MgTiWO6 (P-31c) by r2SCAN -> enthalpy of formation -2.80 eV per atom
In5N3As2 (R-3m) by r2SCAN -> enthalpy of formation 0.19 eV per atom
Ba2Pt3AuSi4 (P-4m2) by r2SCAN -> enthalpy of formation -0.77 eV per atom
Sc3TiPt4 (I4/mmm) by r2SCAN -> enthalpy of formation -1.17 eV per atom
Th6Cd7 (Pbam) by r2SCAN -> enthalpy of formation -0.17 eV per atom
La3In2Ga3O12 (Ia-3d) by r2SCAN -> enthalpy of formation -2.71 eV per atom
Sc2Al (P63/mmc) by optB86b-vdW -> enthalpy of formation -0.37 eV per atom
SnPS3 (R-3) by LAK (remark: doubtful: it includes the strain energy of another functional's geometry) -> enthalpy of formation -0.39 eV per atom
Ag3Au6In (P2_1/m) by r2SCAN -> enthalpy of formation -0.09 eV per atom
Y6Fe2Bi (Immm) by r2SCAN -> enthalpy of formation -0.18 eV per atom
TiV15O24 (P1) by r²SCAN+U -> enthalpy of formation -2.56 eV per atom
Ti2Co2Ga (Immm) by r2SCAN -> enthalpy of formation -0.33 eV per atom
Sc3O (R-3c) by HSE06 (remark: doubtful: it includes the strain energy of another functional's geometry) -> enthalpy of formation -1.50 eV per atom
phosphoric acid (P2_1/c) by rev-vdW-DF2 -> enthalpy of formation -1.55 eV per atom; vs measured: formation enthalpy -1279 kJ/mol (single crystal, 298.15 K, relative to white phosphorus)
KHg2RhCl8 (P-1) by r²SCAN+rVV10 -> enthalpy of formation -1.10 eV per atom
CmPS3 (P2_1/c) by r²SCAN+rVV10 -> enthalpy of formation -1.22 eV per atom
La7SbP5 (Cmcm) by r²SCAN+rVV10 -> enthalpy of formation -1.67 eV per atom
Ba2Sr2Hg3Ga (Pmm2), 1/1 SL by LDA (remark: doubtful: it includes the strain energy of another functional's geometry) -> enthalpy of formation -0.50 eV per atom
Mg2HgTe3 (P3m1) by r²SCAN+rVV10 -> enthalpy of formation -0.73 eV per atom
Sc6In2N (Fm-3m) by r2SCAN -> enthalpy of formation -0.85 eV per atom
Sc4SiAsSe2 (P2/m) by r2SCAN -> enthalpy of formation -1.56 eV per atom
Y4IrTe (Pnma) by r2SCAN -> enthalpy of formation -0.92 eV per atom
B3Al5As3Sb5 (R3m) by PBEsol -> enthalpy of formation 0.14 eV per atom
DyCoSn (Pnma) by r²SCAN+rVV10 -> enthalpy of formation -0.54 eV per atom
Rb3CrSe4 (I-43m) by PBEsol -> enthalpy of formation -0.80 eV per atom
CaLaNS (R3m) by WC (remark: doubtful: it includes the strain energy of another functional's geometry) -> enthalpy of formation -1.93 eV per atom
Gd4ZrO4Se4 (C2/m) by r2SCAN -> enthalpy of formation -2.95 eV per atom
C14H10Br2CuN4 (P21/c) by r²SCAN+rVV10 -> enthalpy of formation 0.04 eV per atom
Hf7NbC2N2 (Pmm2) by PBEsol -> enthalpy of formation -1.02 eV per atom
ScB2C (Pmma) by PBEsol -> enthalpy of formation -0.47 eV per atom
Sc3BiSe4Cl4 (Cm) by LDA (remark: doubtful: it includes the strain energy of another functional's geometry) -> enthalpy of formation -1.73 eV per atom
Ba4CuN3 (P2/m) by r2SCAN -> enthalpy of formation -0.49 eV per atom